r2SCAN run on monoclinic Au₄SnSb (C2/m) finished: hyperbolic bandwidth = 0.00 eV, mean ε2 over 800–2500 nm (interband only, no Drude term) = 51
r2SCAN run on orthorhombic Y₆RhPd₂ (Immm) finished: hyperbolic bandwidth = 0.00 eV, mean ε2 over 800–2500 nm (interband only, no Drude term) = 37
r2SCAN run on tetragonal Mg₄CuAg₃ (P4/mmm) finished: hyperbolic bandwidth = 0.00 eV, mean ε2 over 800–2500 nm (interband only, no Drude term) = 13
r2SCAN run on Ca2AuGa5 (Cmcm) finished: hyperbolic bandwidth = 0.00 eV, mean ε2 over 800–2500 nm (interband only, no Drude term) = 44
r2SCAN run on monoclinic La₃PtIn (C2/m) finished: hyperbolic bandwidth = 0.00 eV, mean ε2 over 800–2500 nm (interband only, no Drude term) = 38
r2SCAN run on orthorhombic Zr₃Ni₂ (Immm) finished: hyperbolic bandwidth = 0.00 eV, mean ε2 over 800–2500 nm (interband only, no Drude term) = 44
r2SCAN run on tetragonal Nb₅VRu₂ (I4/mmm) finished: hyperbolic bandwidth = 0.00 eV, mean ε2 over 800–2500 nm (interband only, no Drude term) = 55
r2SCAN run on orthorhombic Y₆Ni₂Sb (Immm) finished: hyperbolic bandwidth = 0.00 eV, mean ε2 over 800–2500 nm (interband only, no Drude term) = 36